At the r²SCAN+rVV10 level, triclinic C<sub>16</sub>H<sub>22</sub>O<sub>10</sub>Pb<sub>2</sub> (space group P-1) shows a number of 2p electrons per carbon atom in filled states of 2.6, a centre of gravity of the occupied C 2p states with respect to the top of the valence band of -5.52 eV, a number of 2p electrons per oxygen atom in filled states of 4.7 and a centre of gravity of the occupied O 2p states with respect to the top of the valence band of -4.33 eV.
At the r²SCAN+U level, triclinic W<sub>3</sub>Bi<sub>17</sub>O<sub>34</sub> (space group P1) shows a number of 6s electrons per bismuth atom in filled states of 1.7, a centre of gravity of the occupied Bi 6s states with respect to the top of the valence band of -9.75 eV, a number of 6p electrons per bismuth atom in filled states of 1.4, a centre of gravity of the occupied Bi 6p states with respect to the top of the valence band of -5.02 eV, a number of 5d electrons per tungsten atom in filled states of 3.0 and a centre of gravity of the occupied W 5d states with respect to the top of the valence band of -5.98 eV.
At the r2SCAN level, monoclinic PtPbLi<sub>4</sub>O<sub>6</sub> (space group C2) shows a number of 2p electrons per oxygen atom in filled states of 5.0 and a centre of gravity of the occupied O 2p states with respect to the top of the valence band of -2.88 eV.
At the r²SCAN+rVV10 level, triclinic C<sub>18</sub>H<sub>15</sub>NO<sub>3</sub> (space group P-1) shows a number of 2p electrons per carbon atom in filled states of 2.7, a centre of gravity of the occupied C 2p states with respect to the top of the valence band of -4.71 eV, a number of 1s electrons per hydrogen atom in filled states of 0.7, a centre of gravity of the occupied H 1s states with respect to the top of the valence band of -5.02 eV, a number of 2p electrons per oxygen atom in filled states of 4.5 and a centre of gravity of the occupied O 2p states with respect to the top of the valence band of -3.67 eV.
At the r²SCAN+rVV10 level, rhombohedral Lu<sub>2</sub>CBr<sub>2</sub> (space group R-3m) shows a number of 5d electrons per lutetium atom in filled states of 1.9, a number of 4f electrons per lutetium atom in filled states of 14, a centre of gravity of the occupied Lu 4f states with respect to the top of the valence band of -3.57 eV, a number of 2p electrons per carbon atom in filled states of 3.5, a centre of gravity of the occupied C 2p states with respect to the top of the valence band of -0.91 eV and a number of 4p electrons per bromine atom in filled states of 5.3.
According to r²SCAN+rVV10, orthorhombic CeCsSeF<sub>2</sub> (space group Cmcm) has a number of 5p electrons per cesium atom in filled states of 5.9, a Cs 5p-band center vs. E<sub>F</sub> (occupied states) of -8.68 eV, a number of 5d electrons per cerium atom in filled states of 1.2, a Ce 5d-band center vs. E<sub>F</sub> (occupied states) of -4.22 eV, a number of 4f electrons per cerium atom in filled states of 1.2 and a Ce 4f-band center vs. E<sub>F</sub> (occupied states) of -0.48 eV.
At the r2SCAN level, CFe<sub>2</sub>InMn (space group C2/m, no. 12) shows a number of 5p electrons per indium atom in filled states of 2.6, an In 5p-band center vs. E<sub>F</sub> (occupied states) of -3.50 eV, a number of 2p electrons per carbon atom in filled states of 3.6 and a C 2p-band center vs. E<sub>F</sub> (occupied states) of -4.86 eV.
At the r²SCAN+rVV10 level, monoclinic GdRb<sub>3</sub>P<sub>2</sub>S<sub>8</sub> (space group P2<sub>1</sub>) shows a number of 4p electrons per rubidium atom in filled states of 6.0, a centre of gravity of the occupied Rb 4p states with respect to the top of the valence band of -10.23 eV, a number of 5d electrons per gadolinium atom in filled states of 1.8, a number of 4f electrons per gadolinium atom in filled states of 7.1, a centre of gravity of the occupied Gd 4f states with respect to the top of the valence band of -4.57 eV and a number of 3p electrons per phosphorus atom in filled states of 2.8.
According to r²SCAN+rVV10, triclinic C<sub>24</sub>H<sub>28</sub>B<sub>2</sub>N<sub>16</sub>O<sub>2</sub>Sr (space group P-1) has a number of 2p electrons per nitrogen atom in filled states of 3.6, a centre of gravity of the occupied N 2p states with respect to the top of the valence band of -4.48 eV, a number of 1s electrons per hydrogen atom in filled states of 0.7 and a centre of gravity of the occupied H 1s states with respect to the top of the valence band of -6.50 eV.
At the r²SCAN+rVV10 level, orthorhombic BiMgBa<sub>2</sub>As (space group Cmc2<sub>1</sub>) shows a number of 5p electrons per barium atom in filled states of 6.0, a centre of gravity of the occupied Ba 5p states with respect to the top of the valence band of -13.59 eV, a number of 6s electrons per bismuth atom in filled states of 1.8, a centre of gravity of the occupied Bi 6s states with respect to the top of the valence band of -9.90 eV, a number of 6p electrons per bismuth atom in filled states of 4.9 and a centre of gravity of the occupied Bi 6p states with respect to the top of the valence band of -1.38 eV.
According to r²SCAN+rVV10, monoclinic C<sub>14</sub>H<sub>18</sub>BrNOS (space group P2<sub>1</sub>) has a number of 2p electrons per nitrogen atom in filled states of 3.7, a centre of gravity of the occupied N 2p states with respect to the top of the valence band of -5.31 eV, a number of 3p electrons per sulfur atom in filled states of 4.0, a centre of gravity of the occupied S 3p states with respect to the top of the valence band of -2.17 eV, a number of 4p electrons per bromine atom in filled states of 5.0 and a centre of gravity of the occupied Br 4p states with respect to the top of the valence band of -2.19 eV.
At the r2SCAN level, monoclinic Pd<sub>8</sub>Fe<sub>2</sub>V (space group C2/m) shows a number of 3d electrons per vanadium atom in filled states of 3.7, a V 3d-band center vs. E<sub>F</sub> (occupied states) of -1.84 eV, a number of 3d electrons per iron atom in filled states of 6.4, a Fe 3d-band center vs. E<sub>F</sub> (occupied states) of -3.87 eV, a number of 4d electrons per palladium atom in filled states of 9.3 and a Pd 4d-band center vs. E<sub>F</sub> (occupied states) of -3.07 eV.
According to r2SCAN, rhombohedral TcFrF<sub>6</sub> (space group R-3m) has a number of 4d electrons per technetium atom in filled states of 4.2, a centre of gravity of the occupied Tc 4d states with respect to the top of the valence band of -4.67 eV, a number of 2p electrons per fluorine atom in filled states of 5.5 and a centre of gravity of the occupied F 2p states with respect to the top of the valence band of -4.06 eV.
According to r2SCAN, orthorhombic Zn<sub>11</sub>Zr<sub>3</sub> (space group Immm) has a number of 4d electrons per zirconium atom in filled states of 3.7, a Zr 4d-band center vs. E<sub>F</sub> (occupied states) of -1.82 eV, a number of 3d electrons per zinc atom in filled states of 9.9 and a Zn 3d-band center vs. E<sub>F</sub> (occupied states) of -7.50 eV.
According to r2SCAN, tetragonal CrZr<sub>5</sub>Sb<sub>2</sub> (space group I4/mcm) has a number of 5p electrons per antimony atom in filled states of 3.7 and a Sb 5p-band center vs. E<sub>F</sub> (occupied states) of -3.62 eV.
According to r²SCAN+rVV10, orthorhombic InKSiS<sub>4</sub> (space group Cmcm) has a number of 3p electrons per sulfur atom in filled states of 4.8 and a centre of gravity of the occupied S 3p states with respect to the top of the valence band of -2.31 eV.
According to r²SCAN+rVV10, CsAg2AuBr8 (space group P-1) has a number of 4p electrons per bromine atom in filled states of 5.3 and a centre of gravity of the occupied Br 4p states with respect to the top of the valence band of -2.29 eV.
At the r²SCAN+U level, Na3CoGa3O8 (space group R-3m) shows a number of 3d electrons per cobalt atom in filled states of 6.9, a centre of gravity of the occupied Co 3d states with respect to the top of the valence band of -3.30 eV, a number of 4s electrons per gallium atom in filled states of 0.5, a centre of gravity of the occupied Ga 4s states with respect to the top of the valence band of -5.25 eV, a number of 4p electrons per gallium atom in filled states of 0.7 and a centre of gravity of the occupied Ga 4p states with respect to the top of the valence band of -3.40 eV.
At the r2SCAN level, Ca2Cu4Al5 (space group Fmmm) shows a number of 3d electrons per copper atom in filled states of 9.7, a Cu 3d-band center vs. E<sub>F</sub> (occupied states) of -3.60 eV, a number of 3p electrons per aluminum atom in filled states of 2.7 and an Al 3p-band center vs. E<sub>F</sub> (occupied states) of -3.10 eV.
According to r2SCAN, La2ZrPt4Ga3 (space group P-4m2) has a number of 5d electrons per platinum atom in filled states of 8.9, a Pt 5d-band center vs. E<sub>F</sub> (occupied states) of -3.78 eV, a number of 4s electrons per gallium atom in filled states of 1.2, a Ga 4s-band center vs. E<sub>F</sub> (occupied states) of -6.98 eV, a number of 4p electrons per gallium atom in filled states of 2.2 and a Ga 4p-band center vs. E<sub>F</sub> (occupied states) of -3.14 eV.
According to r²SCAN+U, tetragonal V<sub>2</sub>Co<sub>2</sub>BaO<sub>8</sub> (space group I4<sub>1</sub>/acd) has a number of 2p electrons per oxygen atom in filled states of 5.0 and a centre of gravity of the occupied O 2p states with respect to the top of the valence band of -2.95 eV.
At the r2SCAN level, Sc2Ti2SbAs (space group I4mm) shows a number of 3d electrons per scandium atom in filled states of 2.0, a Sc 3d-band center vs. E<sub>F</sub> (occupied states) of -1.73 eV, a number of 3d electrons per titanium atom in filled states of 3.0, a Ti 3d-band center vs. E<sub>F</sub> (occupied states) of -1.51 eV, a number of 5s electrons per antimony atom in filled states of 1.5 and a Sb 5s-band center vs. E<sub>F</sub> (occupied states) of -10.30 eV.
According to r2SCAN, LaCr4N4 (space group I4/m) has a number of 5d electrons per lanthanum atom in filled states of 1.6, a La 5d-band center vs. E<sub>F</sub> (occupied states) of -4.04 eV, a number of 4f electrons per lanthanum atom in filled states of 0.3, a La 4f-band center vs. E<sub>F</sub> (occupied states) of -2.83 eV, a number of 3d electrons per chromium atom in filled states of 4.6 and a Cr 3d-band center vs. E<sub>F</sub> (occupied states) of -2.73 eV.
According to r2SCAN, La6RuAu2O (space group P21/c) has a number of 5d electrons per gold atom in filled states of 9.5, an Au 5d-band center vs. E<sub>F</sub> (occupied states) of -4.99 eV, a number of 2p electrons per oxygen atom in filled states of 4.8 and an O 2p-band center vs. E<sub>F</sub> (occupied states) of -4.83 eV.